First-principles data

Q: What does r²SCAN give for CuTaO3F in P-1, triclinic (at 300 K)?
A: The median group velocity of heat-carrying phonons along the direction of highest thermal conductivity is 2.4 km/s and the median relaxation time of heat-carrying phonons along the highest-κ direction is 15 ps.

Q: What does r²SCAN give for TaNbCrMn in F-43m, cubic?
A: The average Bader volume of Ta is 15.8 Å³, the average Bader volume of Nb is 14.5 Å³, the average Bader volume of Cr is 13.2 Å³ and the average Bader volume of Mn is 14.3 Å³.

Q: What does r²SCAN+rVV10 give for Ge48Te34Se18 glass (remark: a learned potential made the glass)?
A: The constant-volume specific heat (harmonic approximation, 100 K) is 0.204 J g⁻¹ K⁻¹, the constant-volume specific heat (harmonic approximation, 150 K) is 0.235 J g⁻¹ K⁻¹, the constant-volume specific heat (harmonic approximation, 200 K) is 0.249 J g⁻¹ K⁻¹, the constant-volume specific heat (harmonic approximation, 250 K) is 0.256 J g⁻¹ K⁻¹, the constant-volume specific heat (harmonic approximation, 300 K) is 0.260 J g⁻¹ K⁻¹ and the constant-volume specific heat (harmonic approximation, 400 K) is 0.264 J g⁻¹ K⁻¹.

Q: What does r²SCAN give for Ag3Ga2Sn in Cmcm?
A: The distance between the nearest silver and gallium atoms is 2.72 Å, the minimum Ag–Ag interatomic distance is 2.78 Å and the distance between the nearest silver and tin atoms is 2.87 Å.

Q: What does r²SCAN shifted to the HSE06 gap give for TlPuF4 in P4/mmm, tetragonal?
A: The zero-frequency electronic refractive index is 1.70, the ε∞ is 2.91, the index of refraction n for 589 nm light is 1.73, the static electronic birefringence is 0.015, the birefringence at 589 nm is 0.020 and the Abbe number Vd is 35.

Q: What does r²SCAN+U give for the (100) surface of MnAl2O4 spinel in Fd-3m (remark: may be polar)?
A: The γ_surf is 1.95 J/m^2.

Task: estimate the r²SCAN result for Ti2Co3Ni3 in Pmmm, orthorhombic.
Answer: dip position in the reflection spectrum 480 nm and dip reflectance 62 %

Q: What does r²SCAN give for InNb4S8 in F-43m, cubic?
A: The mean Bader effective charge QB of In is 1.37 e, the mean Bader effective charge QB of Nb is 1.66 e and the mean Bader effective charge QB of S is -1.00 e.

Q: What does r²SCAN give for CuP2 in C2/c?
A: The L* (CIELAB colour) is 72, the CIELAB a* is -2, the b* is -3 and the chroma in the CIE L*a*b* colour space is 3.

Q: What does GGA-PBEsol give for Cs2PbF2Cl4 in I4/mmm, tetragonal?
A: The heat of formation is -1.75 eV/atom.

Task: estimate the r²SCAN result for TaWSi in Pnma, orthorhombic.
Answer: free-carrier plasma energy without interband screening 4.16 eV, lowest principal unscreened plasma frequency 3.59 eV, lowest-energy plasmon 22.28 eV, αs (opaque sample) 41 %, luminous transmittance of a 10 nm thick film 22 % and width of the photon-energy range with hyperbolic dispersion 0.00 eV

Q: What does r²SCAN give for HfPdZn11 in C2/m?
A: The 5d-projected electron count per Hf site in the occupied bands is 3.8, the barycentre of the filled part of the Hf 5d band referenced to the Fermi energy is -1.96 eV, the 4d-projected electron count per Pd site in the occupied bands is 9.6, the barycentre of the filled part of the Pd 4d band referenced to the Fermi energy is -3.69 eV, the 3d-projected electron count per Zn site in the occupied bands is 10 and the barycentre of the filled part of the Zn 3d band referenced to the Fermi energy is -7.74 eV.

Q: What does r²SCAN give for a nearest-neighbor Y(Al)–C(Al) pair in α-alumina (remark: the host may rearrange around C_Al–Y_Al(+3))?
A: The triple donor level (3+/2+) above Ev is -0.49 eV.

Q: What does r²SCAN give for Rb3P6N11 in P4132 (at 300 K)?
A: The cubic anharmonic force as a percentage of the harmonic force at classical thermal displacements is 12, the percentage share of four-phonon interactions in the scattering of heat-conducting phonons is 6 and the coherences' conductivity κC as a percentage of total lattice thermal conductivity is 21.

Task: estimate the r²SCAN result for lutetium on silicon(110).
Answer: interfacial energy per unit area (γ_int) -1.47 J/m^2

Task: estimate the PBEsol+U result for EuIr4In2Ge4 in I-42m, tetragonal.
Answer: max. polar LO freq. 324 cm-1

Task: estimate the r²SCAN+rVV10 result for C10H22N4S2 in P21/c.
Answer: energy separation ΔE to the next valence band 0.00 eV

Task: estimate the r²SCAN+D3(BJ) result for ZrGeSSe3 in Cmc21, orthorhombic.
Answer: hole effective mass (harmonic mean over directions) 0.521 m0

Q: What does optB88-vdW give for YInS2 in R-3m (remark: without LO-TO splitting)?
A: The highest phonon wavenumber at q = 0 (without LO–TO splitting) is 263 cm-1.

Q: What does r²SCAN+rVV10 with HSE06 band edges give for Mg(Y) in YPSe3S in P-1, triclinic (in the growth that favours it most) (remark: further charges may be stable)?
A: The defect formation energy ΔHD,q (q = +3, EF = EV) is 1.36 eV, the defect formation energy ΔHD,q (q = 0, EF = EV) is 1.13 eV and the defect formation energy ΔHD,q (q = -1, EF = EV) is 1.99 eV.

Task: estimate the HSE06 result for F(S) in SrS3 (strontium trisulfide) in Aea2, orthorhombic (site 8b at 0.14 0.17 0.64) (remark: further charges may be stable).
Answer: acceptor ionization energy (0/−) 0.09 eV and acceptor level (0/−) below Ec 1.93 eV

Task: estimate the r²SCAN result for BaSi2P2 in P42mc.
Answer: square root of the per-axis mean-square displacement (MSD) of Ba at 0 K 0.042 Å, square root of the per-axis mean-square displacement (MSD) of Si at 0 K 0.049 Å and square root of the per-axis mean-square displacement (MSD) of P at 0 K 0.051 Å

Q: What does r²SCAN give for HfMn4Sn in F-43m, cubic?
A: The 5p-projected electron count per Sn site in the occupied bands is 3.2 and the barycentre of the filled part of the Sn 5p band referenced to the Fermi energy is -3.90 eV.

Task: estimate the GGA-PBEsol result for ordered Zr0.5Ti0.5Zn2 in Pmmm, orthorhombic.
Answer: frequency of the lowest Γ-point optical mode (negative values denote imaginary frequencies) 94.07 cm-1

Q: What does r²SCAN give for ErCuW2O8 in P-1, triclinic?
A: The C11 is 181 GPa, the C12 is 102 GPa, the C13 is 55.0 GPa, the C22 is 253 GPa, the C23 is 85.5 GPa and the C33 is 119 GPa.

Task: estimate the r²SCAN result for SrPt2O4 in I41/a, tetragonal.
Answer: computed energy gap including spin-orbit interaction 0.00 eV

Task: estimate the Meep, on r²SCAN result for NbIr2B2 in Cc, monoclinic.
Answer: dense-line contrast of the mask 95.3 % and mask-induced best-focus difference between two pitches 5.3 nm

Q: What does r²SCAN give for PdPtGe2 in P21/m?
A: The average interband contribution to Im(ε) in the 800–2500 nm range is 28.

Q: What does GGA-PBEsol give for CuNbO3 in R-3, rhombohedral (remark: doubtful)?
A: The conduction-band effective mass is 2.17 m0.

Task: estimate the GGA-PBEsol result for Ba31YO31N in C2/m, monoclinic.
Answer: net magnetization 0.00 Bohr magnetons per atom

Q: What does GGA-PBEsol give for DyRuAsO in P4/nmm, tetragonal (on the lattice of LaRuAsO)?
A: The net magnetization is 1.22 Bohr magnetons per atom.

Task: estimate the GGA-PBEsol result for BeCdGe2Sb4 in I-4, tetragonal.
Answer: frequency of the lowest Γ-point optical mode (negative values denote imaginary frequencies) 46.81 cm-1